First-principles data

When Ca3La2Ru2 [C2/m] is calculated with DFT-r2SCAN, the color coordinate L* is 76, the CIELAB a* (+ red, − green) is 1, the CIELAB b* is 3 and the CIE 1976 a,b chroma is 3.

We ran DFT-r2SCAN on the lanthanum nickel germanide LaNi₄Ge₂ [#166] and found that its color coordinate L* is 76, its CIELAB a* (+ red, − green) is 4, its CIELAB b* is 3 and its CIE 1976 a,b chroma is 5.

We ran DFT-r2SCAN on NbNiP2 [P63/mmc] and found that its color coordinate L* is 75, its CIELAB a* (+ red, − green) is -5, its CIELAB b* is 10 and its CIE 1976 a,b chroma is 11.

When the Ti-Nb compound Ti₃Nb [#194] is calculated with DFT-r2SCAN, the color coordinate L* is 83, the CIELAB a* (+ red, − green) is -1, the CIELAB b* is 5 and the CIE 1976 a,b chroma is 5.